{"formula": "Tl3CdSb", "sg": "P2_1/m", "xc": "HISS", "unit-cell volume (10 atoms) [Å³]": 284.6}
{"formula": "LuRu2GaC", "sg": "Cmcm", "xc": "PET-OMat-S (machine-learned potential)", "unit-cell volume [Å³]": 300.2, "number of formula units Z": 4}
{"formula": "Ag3In2GaO6", "sg": "C2/m", "xc": "r2SCAN+D4", "unit-cell volume (Z = 2) [Å³]": 327.0}
{"formula": "WCoB", "sg": "C2/m", "xc": "r²SCAN", "unit-cell volume (Z = 4) [Å³]": 122.0}
{"formula": "C15H13N3O2", "sg": "P-1", "xc": "r2SCAN+rVV10", "unit-cell volume [Å³]": 607.2, "number of atoms in the cell": 66}
{"formula": "BaCaSn", "sg": "Pnma", "xc": "r2SCAN+rVV10", "unit-cell volume (Z = 4) [Å³]": 450.1, "volume per atom [Å³]": 37.51}
{"formula": "L12 AlPt3", "xc": "MACE-MPA-0 (machine-learned potential)", "unit-cell volume [Å³]": 60.38, "number of atoms in the cell": 4, "volume per atom [Å³]": 15.09}
{"formula": "GeZrSnO6", "sg": "Cm", "xc": "PBEsol", "unit-cell volume (18 atoms) [Å³]": 219.6}
{"formula": "W6C5", "sg": "C2/m", "xc": "PET-MAD-S 1.6 (machine-learned potential)", "unit-cell volume [Å³]": 237.5, "number of formula units Z": 2}
{"formula": "Sc2MnC2", "sg": "C2/m", "xc": "PBEsol", "unit-cell volume [Å³]": 255.4, "number of formula units Z": 4}
{"formula": "Ca3CdF8", "sg": "Cmmm", "xc": "PBE", "unit-cell volume [Å³]": 334.8, "number of atoms in the cell": 24, "volume per atom [Å³]": 13.95}
{"formula": "WMoO6", "sg": "P-6", "xc": "r²SCAN", "unit-cell volume (24 atoms) [Å³]": 369.4}
{"formula": "Ca2FeAlPO3", "sg": "P4/nmm", "xc": "r²SCAN", "unit-cell volume (16 atoms) [Å³]": 204.8}
{"formula": "Cd2SSe", "sg": "R-3m", "xc": "PBE", "unit-cell volume (hexagonal axes) [Å³]": 267.7, "number of formula units Z": 3}
{"formula": "ordered Zn0.75Cd0.25S", "sg": "P6_3mc", "xc": "r²SCAN", "unit-cell volume [Å³]": 334.8, "number of atoms in the cell": 16}
{"formula": "ordered In0.5Al0.5Sb", "sg": "P-4m2", "xc": "PBEsol", "unit-cell volume (4 atoms) [Å³]": 127.3, "volume per atom [Å³]": 31.83}